formula, symmetry, method, result
ordered Hf2.5Ti2.5Si3, No. 38, DFT (r2SCAN), Hf-5d N(E_F) per eV per Hf atom 0.37; Ti-3d N(E_F) per eV per Ti atom 0.81; Si-3p N(E_F) per eV per Si atom 0.052
Y5Zn2Bi, No. 140, DFT (r2SCAN), Y-4d N(E_F) per eV per Y atom 0.84; Zn-3d N(E_F) per eV per Zn atom 0.021; Bi-6s N(E_F) per eV per Bi atom 0.005; Bi-6p N(E_F) per eV per Bi atom 0.053
Hf2Au2Al, No. 65, DFT (r2SCAN), Hf-5d N(E_F) per eV per Hf atom 1.01; Au-5d N(E_F) per eV per Au atom 0.097; Al-3p N(E_F) per eV per Al atom 0.23
ScMg5, No. 65, DFT (r2SCAN), Sc-3d N(E_F) per eV per Sc atom 1.65
Ni6GeSb, No. 25, DFT (r2SCAN), Ni-3d N(E_F) per eV per Ni atom 0.67; Ge-4s N(E_F) per eV per Ge atom 0.053; Ge-4p N(E_F) per eV per Ge atom 0.29; Sb-5s N(E_F) per eV per Sb atom 0.054; Sb-5p N(E_F) per eV per Sb atom 0.28
Fe4CoRh, C2/m, DFT (r2SCAN), Fe-3d N(E_F) per eV per Fe atom 0.46; Co-3d N(E_F) per eV per Co atom 0.18; Rh-4d N(E_F) per eV per Rh atom 0.24
Ir4GeSi3, Pm, DFT (r2SCAN), Ir-5d N(E_F) per eV per Ir atom 0.57; Ge-4s N(E_F) per eV per Ge atom 0.049; Ge-4p N(E_F) per eV per Ge atom 0.26; Si-3p N(E_F) per eV per Si atom 0.24
NbNiSn, P63/mmc, DFT (r2SCAN), Nb-4d N(E_F) per eV per Nb atom 1.27; Ni-3d N(E_F) per eV per Ni atom 0.55; Sn-5s N(E_F) per eV per Sn atom 0.012; Sn-5p N(E_F) per eV per Sn atom 0.12
Y2NiAu, Amm2, DFT (r2SCAN), Y-4d N(E_F) per eV per Y atom 0.74; Ni-3d N(E_F) per eV per Ni atom 0.26; Au-5d N(E_F) per eV per Au atom 0.047
CaAu2Zn2Ga2, R-3m, DFT (r2SCAN), Ca-3d N(E_F) per eV per Ca atom 0.34; Au-5d N(E_F) per eV per Au atom 0.070; Zn-3d N(E_F) per eV per Zn atom 0.007; Ga-4s N(E_F) per eV per Ga atom 0.036; Ga-4p N(E_F) per eV per Ga atom 0.48
Mg2CuGa6, No. 12, DFT (r2SCAN), Cu-3d N(E_F) per eV per Cu atom 0.10; Ga-4s N(E_F) per eV per Ga atom 0.10; Ga-4p N(E_F) per eV per Ga atom 0.31
RhPt6In, No. 12, DFT (r2SCAN), Rh-4d N(E_F) per eV per Rh atom 1.53; Pt-5d N(E_F) per eV per Pt atom 1.05; In-5s N(E_F) per eV per In atom 0.035; In-5p N(E_F) per eV per In atom 0.16
Sr2Ga5Ge3, No. 115, DFT (r2SCAN), Sr-4d N(E_F) per eV per Sr atom 0.17; Ga-4s N(E_F) per eV per Ga atom 0.062; Ga-4p N(E_F) per eV per Ga atom 0.20; Ge-4s N(E_F) per eV per Ge atom 0.058; Ge-4p N(E_F) per eV per Ge atom 0.19
LaCu2In2, No. 12, DFT (r2SCAN), La-5d N(E_F) per eV per La atom 0.89; La-4f N(E_F) per eV per La atom 0.091; Cu-3d N(E_F) per eV per Cu atom 0.089; In-5s N(E_F) per eV per In atom 0.060; In-5p N(E_F) per eV per In atom 0.52
Cs3Tl2MgBr9, No. 164, r2SCAN+rVV10, Tl-6s N(E_F) per eV per Tl atom 0.11; Tl-6p N(E_F) per eV per Tl atom 0.012; Br-4p N(E_F) per eV per Br atom 0.033
Y3P2Se, Immm, DFT (r2SCAN), Y-4d N(E_F) per eV per Y atom 0.41; P-3p N(E_F) per eV per P atom 0.069; Se-4p N(E_F) per eV per Se atom 0.058